DFT results

compound & symmetry & functional & result \\
\hline
HfO2 & P6422 & PET-OMAD-S (machine-learned potential) & volume of the conventional unit cell (Z = 3) 218.3 Å³ \\
In$_3$PAs$_2$ & #119 & GFN1-xTB (tight binding) & volume of the conventional unit cell (12 atoms) 330.3 Å³ \\
TaRu$_2$Al & #123 & PBE & volume of the conventional unit cell 59.25 Å³; number of atoms in the cell 4 \\
In2Hf2O7 & C2/m & HSE06 & volume of the conventional unit cell (Z = 2) 332.2 Å³; volume per atom 15.10 Å³ \\
TiSi2-type TiGe$_2$ & - & PBEsol & volume of the conventional unit cell 371.8 Å³; number of formula units Z 8 \\
Ni$_2$Ga$_2$Ge & #164 & r2SCAN & volume of the conventional unit cell 68.45 Å³; number of formula units Z 1; volume per atom 13.69 Å³ \\
BaTiSb2 & I-42d & HSE06+D3 & volume of the conventional unit cell (16 atoms) 521.0 Å³ \\
CoCdSb$_4$ & #14 & SevenNet-l3i5 (machine-learned potential) & volume of the conventional unit cell 293.2 Å³; number of atoms in the cell 12 \\
ordered Ge$_{0.2}$Si$_{0.8}$ & #12 & MACE-MPA-0 (machine-learned potential) & volume of the conventional unit cell 419.1 Å³; number of atoms in the cell 20; volume per atom 20.95 Å³ \\
half-Heusler ZrCoSb & #216 & MACE-MPA-0 (machine-learned potential) & volume of the conventional unit cell 225.6 Å³; number of formula units Z 4 \\
KLiNb2O6 & R3 & r2SCAN & volume of the conventional unit cell (hexagonal axes) 376.4 Å³; number of formula units Z 3; volume per atom 12.55 Å³ \\
PbCdSe$_2$ & #166 & SevenNet-0 (machine-learned potential) & volume of the conventional unit cell (hexagonal axes) 319.7 Å³; number of formula units Z 3 \\
Ga$_2$Al$_4$O$_9$ & #12 & r2SCAN & volume of the conventional unit cell 580.2 Å³; number of formula units Z 4 \\
Ni$_2$ZnSn$_4$ & #12 & HISS & volume of the conventional unit cell (Z = 2) 267.0 Å³ \\
Li$_4$Cd$_3$Ga & #115 & r²SCAN+rVV10 & volume of the conventional unit cell (Z = 1) 138.0 Å³ \\
orthorhombic NiGe & Pnma & PBE & volume of the conventional unit cell (8 atoms) 110.2 Å³ \\
ErCr$_5$Si$_3$ & #63 & PBE & volume of the conventional unit cell 513.7 Å³; number of atoms in the cell 36; volume per atom 14.27 Å³ \\
ordered AlP$_{0.5}$As$_{0.5}$ & #6 & PBEsol & volume of the conventional unit cell (12 atoms) 259.4 Å³ \\
hexagonal diamond Sn & P63/mmc & PBEsol & volume of the conventional unit cell (4 atoms) 139.3 Å³ \\
Sn$_8$O$_5$(PO$_4$)$_2$ & #12 & r2SCAN & volume of the conventional unit cell 1503 Å³; number of formula units Z 4 \\
MnSbO$_4$ & #88 & HSE06+D3 & volume of the conventional unit cell (Z = 8) 527.0 Å³ \\
RbSO2F & P2_1/m & SevenNet-0 (machine-learned potential) & volume of the conventional unit cell (Z = 2) 212.8 Å³ \\
KFeTi$_2$O$_6$ & #123 & r2SCAN & volume of the conventional unit cell 112.5 Å³; number of formula units Z 1 \\
EuB2O4 & Pbcn & r2SCAN & volume of the conventional unit cell 341.6 Å³; number of atoms in the cell 28; volume per atom 12.20 Å³ \\
WAgGa$_2$ & #123 & vdW-DF3-opt1 & volume of the conventional unit cell 62.17 Å³; number of formula units Z 1; volume per atom 15.54 Å³ \\
zircon ThGeO$_4$ & - & r2SCAN & volume of the conventional unit cell (24 atoms) 345.4 Å³ \\
AgSbS2 & P2/c & MACE-MPA-0 (machine-learned potential) & volume of the conventional unit cell 370.0 Å³; number of formula units Z 4 \\
CSi$_3$ & #115 & PBEsol & volume of the conventional unit cell 58.20 Å³; number of formula units Z 1; volume per atom 14.55 Å³ \\
CoCuPt$_8$ & #65 & EAM (force field) & volume of the conventional unit cell (Z = 2) 283.4 Å³ \\
Pb$_3$Si$_5$ & #38 & PBEsol & volume of the conventional unit cell (16 atoms) 423.3 Å³ \\
cubic perovskite SrSnO$_3$ & - & PBE & volume of the conventional unit cell (Z = 1) 69.02 Å³ \\
Ge$_2$HfSiO$_8$ & #47 & MACE-MPA-0+D3(BJ) (machine-learned potential) & volume of the conventional unit cell 118.4 Å³; number of atoms in the cell 12 \\